Computed values

According to DFT (r2SCAN), MoCrIr₂ (P4/mmm) has a convex hull distance ΔE_hull of 28 meV/atom, a cohesion energy of 6.11 eV atom⁻¹, a density of states at the Fermi level of 0.71 per eV per atom, a γ_bare of 6.72 mJ/(mol K²), a density of 15.52 g cm⁻³ and a heat of formation with spin-orbit effects included of -0.265 eV atom⁻¹. According to DFT (r2SCAN), Y₅ScIn₄ (P4/mmm) has a convex hull distance ΔE_hull of 92 meV/atom, a cohesion energy of 3.91 eV atom⁻¹, a density of states at the Fermi level of 0.50 per eV per atom, a γ_bare of 11.8 mJ/(mol K²) and a density of 5.82 g cm⁻³. According to DFT (r2SCAN), LiSn₂SeS₃ (R3̄m) has a convex hull distance ΔE_hull of 48 meV/atom, a cohesion energy of 3.46 eV atom⁻¹, a density of states at the Fermi level of 0.35 per eV per atom, a γ_bare of 5.81 mJ/(mol K²), a density of 4.26 g cm⁻³ and a heat of formation with spin-orbit effects included of -0.666 eV atom⁻¹. According to DFT (r2SCAN), La3Pt4Al7 (C2/m) has a convex hull distance ΔE_hull of 50 meV/atom, a cohesion energy of 5.28 eV atom⁻¹, a density of states at the Fermi level of 0.48 per eV per atom, a γ_bare of 16.0 mJ/(mol K²), a density of 8.36 g cm⁻³ and a heat of formation with spin-orbit effects included of -1.008 eV atom⁻¹. According to DFT (r2SCAN), Hf₂Ti₄Ge₃C₃ (C2/c) has a convex hull distance ΔE_hull of 19 meV/atom, a cohesion energy of 6.38 eV atom⁻¹, a density of states at the Fermi level of 0.40 per eV per atom, a γ_bare of 11.3 mJ/(mol K²), a density of 7.87 g cm⁻³ and a heat of formation with spin-orbit effects included of -0.886 eV atom⁻¹. According to DFT (r2SCAN), Hf₃Au₂In₃ (P6̄2m) has a convex hull distance ΔE_hull of 62 meV/atom, a cohesion energy of 4.53 eV atom⁻¹, a density of states at the Fermi level of 0.56 per eV per atom, a γ_bare of 10.48 mJ/(mol K²), a density of 12.75 g cm⁻³ and a heat of formation with spin-orbit effects included of -0.409 eV atom⁻¹. At the DFT (r2SCAN) level, Ni₅CuGa₄ (P4/mmm) shows a convex hull distance ΔE_hull of 49 meV/atom, a cohesion energy of 4.15 eV atom⁻¹, a density of states at the Fermi level of 0.43 per eV per atom, a γ_bare of 10.1 mJ/(mol K²) and a density of 9.03 g cm⁻³. At the DFT (r2SCAN) level, Hf₂ZrNiCu₂Ga₃ (Amm2) shows a convex hull distance ΔE_hull of 11 meV/atom, a cohesion energy of 4.92 eV atom⁻¹, a density of states at the Fermi level of 0.34 per eV per atom, a γ_bare of 7.20 mJ/(mol K²), a density of 9.92 g cm⁻³ and a heat of formation with spin-orbit effects included of -0.541 eV atom⁻¹.